Computed values

BeZnSi2P4 (I-4) by AMSET without the carriers' screening of phonons (r²SCAN's bands fitted to HSE06's, with spin-orbit coupling) -> μe (AMSET, 600 K) 194 cm²/Vs, peak n-type thermoelectric power factor S²σ at 600 K from AMSET 55.5 μW/(cm K²), AMSET thermopower at n = 10¹⁹ cm⁻³ and T = 600 K -392 μV K⁻¹, maximum figure of merit zT under electron doping at 600 K using an assumed lattice thermal conductivity 1.61, AMSET-calculated n-type mobility at 600 K along the axis with the second-highest mobility 182 cm²/Vs, electron POP scattering rate at 600 K (undoped crystal) 20.1 per ps